First-principles data

Ba4Sc2Cr4HfV2As2O8 [P4/mmm], double counting: following, bands: pbesol, kelvin: 600
functional: PBEsol+DMFT at 600 K, paramagnetic
paramagnet's gap by DMFT: 0.0 eV
mass enhancement by DMFT: 3.45
electronic heat capacity coefficient γ by DMFT, per formula unit: 90.4 mJ/(mol K²)
lasting local moment by DMFT: 1.94 μB
instantaneous local moment by DMFT: 2.77 μB

rhombohedral Sr2NiZn [R3m, rhombohedral], double counting: fixed, bands: r2scan, kelvin: 600
functional: r2SCAN+DMFT at 600 K with a fixed double counting, paramagnetic
paramagnet's gap by DMFT: 0.0 eV
mass enhancement by DMFT: 1.04
electronic heat capacity coefficient γ by DMFT, per formula unit: 5.7 mJ/(mol K²)
paramagnet's largest lasting local moment along one axis by DMFT: 0.02 μB
largest instantaneous local moment along one axis by DMFT: 0.80 μB

Y2OsGa3 [P63/mmc]
functional: r2SCAN+DMFT at 600 K with a fixed double counting, paramagnetic
paramagnet's gap by DMFT: 0.0 eV
mass enhancement by DMFT: 1.03
electronic heat capacity coefficient γ by DMFT, per formula unit: 4.9 mJ/(mol K²)
largest instantaneous local moment along one axis by DMFT: 1.52 μB
paramagnet's largest lasting local moment along one axis by DMFT: 0.08 μB

Fe8Rh3Pd [P4/mmm]
functional: r2SCAN+DMFT at 600 K with a fixed double counting, paramagnetic
paramagnet's gap by DMFT: 0.0 eV
largest instantaneous local moment along one axis by DMFT: 2.74 μB
paramagnet's largest lasting local moment along one axis by DMFT: 2.50 μB

orthorhombic NbSe5 [Cmcm, orthorhombic]
functional: r2SCAN+DMFT at 600 K with a fixed double counting, paramagnetic
paramagnet's gap by DMFT: 0.0 eV
mass enhancement by DMFT: 1.06
electronic heat capacity coefficient γ by DMFT, per formula unit: 4.0 mJ/(mol K²)
largest instantaneous local moment along one axis by DMFT: 1.66 μB
paramagnet's largest lasting local moment along one axis by DMFT: 0.08 μB

monoclinic WMn3Al4Si4 [C2/m, monoclinic]
functional: PBEsol+DMFT at 600 K with a fixed double counting, paramagnetic
paramagnet's gap by DMFT: 0.0 eV
mass enhancement by DMFT: 1.36
electronic heat capacity coefficient γ by DMFT, per formula unit: 20.6 mJ/(mol K²)
largest instantaneous local moment along one axis by DMFT: 1.85 μB
lasting local moment by DMFT: 0.38 μB

orthorhombic YNiSn [Pnma, orthorhombic]
functional: PBEsol+DMFT at 600 K with a fixed double counting, paramagnetic
paramagnet's gap by DMFT: 0.0 eV
mass enhancement by DMFT: 1.16
electronic heat capacity coefficient γ by DMFT, per formula unit: 5.0 mJ/(mol K²)
largest instantaneous local moment along one axis by DMFT: 0.99 μB
paramagnet's largest lasting local moment along one axis by DMFT: 0.10 μB

ZrTiMn3Si [P63mc], double counting: fixed, bands: pbesol, kelvin: 600
functional: PBEsol+DMFT at 600 K with a fixed double counting, paramagnetic
paramagnet's gap by DMFT: 0.0 eV
mass enhancement by DMFT: 2.28
electronic heat capacity coefficient γ by DMFT, per formula unit: 38.8 mJ/(mol K²)
paramagnet's largest lasting local moment along one axis by DMFT: 1.16 μB
largest instantaneous local moment along one axis by DMFT: 2.35 μB

Ni2Pd5Cu4Au [P4/mmm], double counting: fixed, bands: r2scan, kelvin: 600
functional: r2SCAN+DMFT at 600 K with a fixed double counting, paramagnetic
paramagnet's gap by DMFT: 0.0 eV

monoclinic NiPd5 [C2/m, monoclinic], double counting: fixed, bands: pbesol, kelvin: 600
functional: PBEsol+DMFT at 600 K with a fixed double counting, paramagnetic
paramagnet's gap by DMFT: 0.0 eV
mass enhancement by DMFT: 1.48
electronic heat capacity coefficient γ by DMFT, per formula unit: 45.0 mJ/(mol K²)
paramagnet's largest lasting local moment along one axis by DMFT: 0.73 μB
largest instantaneous local moment along one axis by DMFT: 1.07 μB

TiNbSe3 [P6322], double counting: fixed, bands: pbesol, kelvin: 600
functional: PBEsol+DMFT at 600 K with a fixed double counting, paramagnetic
paramagnet's gap by DMFT: 0.0 eV
mass enhancement by DMFT: 1.54
electronic heat capacity coefficient γ by DMFT, per formula unit: 8.6 mJ/(mol K²)
paramagnet's largest lasting local moment along one axis by DMFT: 0.54 μB
largest instantaneous local moment along one axis by DMFT: 1.70 μB

tetragonal Ti2VRu6Ge3 [I4/mmm, tetragonal], double counting: fixed, bands: r2scan, kelvin: 600
functional: r2SCAN+DMFT at 600 K with a fixed double counting, paramagnetic
paramagnet's gap by DMFT: 0.0 eV
paramagnet's largest lasting local moment along one axis by DMFT: 0.91 μB
largest instantaneous local moment along one axis by DMFT: 1.92 μB

trigonal Nb6Mn6ZnGaSi4 [P3, trigonal]
functional: r2SCAN+DMFT at 600 K with a fixed double counting, paramagnetic
paramagnet's gap by DMFT: 0.0 eV
largest instantaneous local moment along one axis by DMFT: 2.27 μB
paramagnet's largest lasting local moment along one axis by DMFT: 1.04 μB

triclinic AlV3S6 [P-1, triclinic], double counting: fixed, bands: pbesol, kelvin: 600
functional: PBEsol+DMFT at 600 K with a fixed double counting, paramagnetic
paramagnet's gap by DMFT: 0.0 eV
paramagnet's largest lasting local moment along one axis by DMFT: 2.04 μB
largest instantaneous local moment along one axis by DMFT: 2.47 μB

GdFe3Si2 [P6/mmm], double counting: fixed, kelvin: 600
functional: r2SCAN+DMFT at 600 K with a fixed double counting, paramagnetic
paramagnet's gap by DMFT: 0.0 eV

tetragonal FeCuAl2 [P4/mmm, tetragonal], double counting: fixed, kelvin: 600
functional: r2SCAN+DMFT at 600 K with a fixed double counting, paramagnetic
paramagnet's gap by DMFT: 0.0 eV
mass enhancement by DMFT: 1.33
paramagnet's largest lasting local moment along one axis by DMFT: 0.17 μB

tetragonal Mo3Mn2C [I4/mmm, tetragonal]
functional: r2SCAN+DMFT at 600 K with a fixed double counting, paramagnetic
paramagnet's gap by DMFT: 0.0 eV
instantaneous local moment by DMFT: 2.55 μB
lasting local moment by DMFT: 1.61 μB

trigonal Fe2Ni [P-3m1, trigonal]
functional: PBEsol+DMFT at 600 K with a fixed double counting, paramagnetic
paramagnet's gap by DMFT: 0.0 eV
mass enhancement by DMFT: 3.82
electronic heat capacity coefficient γ by DMFT, per formula unit: 75.1 mJ/(mol K²)
largest instantaneous local moment along one axis by DMFT: 2.37 μB
lasting local moment by DMFT: 1.74 μB

CoPd3 [P-6m2], double counting: fixed, bands: pbesol, kelvin: 600
functional: PBEsol+DMFT at 600 K with a fixed double counting, paramagnetic
paramagnet's gap by DMFT: 0.0 eV
paramagnet's largest lasting local moment along one axis by DMFT: 1.87 μB
largest instantaneous local moment along one axis by DMFT: 2.07 μB

hexagonal Li5Ni4N4 [P-6m2, hexagonal]
functional: PBEsol+DMFT at 600 K with a fixed double counting, paramagnetic
paramagnet's gap by DMFT: 0.0 eV
mass enhancement by DMFT: 1.50
electronic heat capacity coefficient γ by DMFT, per formula unit: 15.1 mJ/(mol K²)
largest instantaneous local moment along one axis by DMFT: 1.15 μB
paramagnet's largest lasting local moment along one axis by DMFT: 0.20 μB

cubic ZrNbFe4 [F-43m, cubic], double counting: fixed, bands: pbesol, kelvin: 600
functional: PBEsol+DMFT at 600 K with a fixed double counting, paramagnetic
paramagnet's gap by DMFT: 0.0 eV
mass enhancement by DMFT: 2.10
electronic heat capacity coefficient γ by DMFT, per formula unit: 59.8 mJ/(mol K²)
paramagnet's largest lasting local moment along one axis by DMFT: 0.90 μB
largest instantaneous local moment along one axis by DMFT: 2.04 μB

rhombohedral Cr3Ru13Si16 [R3, rhombohedral], double counting: fixed, bands: pbesol, kelvin: 600
functional: PBEsol+DMFT at 600 K with a fixed double counting, paramagnetic
paramagnet's gap by DMFT: 0.0 eV
lasting local moment by DMFT: 1.64 μB
instantaneous local moment by DMFT: 2.43 μB

tetragonal BaSrHfFePN2H [P4/nmm, tetragonal], double counting: fixed, bands: r2scan, kelvin: 600
functional: r2SCAN+DMFT at 600 K with a fixed double counting, paramagnetic
paramagnet's gap by DMFT: 0.0 eV
paramagnet's largest lasting local moment along one axis by DMFT: 1.21 μB
largest instantaneous local moment along one axis by DMFT: 2.16 μB

Cr3FeNiSiC [F-43m], double counting: fixed, bands: r2scan, kelvin: 600
functional: r2SCAN+DMFT at 600 K with a fixed double counting, paramagnetic
paramagnet's gap by DMFT: 0.0 eV
paramagnet's largest lasting local moment along one axis by DMFT: 0.67 μB
largest instantaneous local moment along one axis by DMFT: 2.09 μB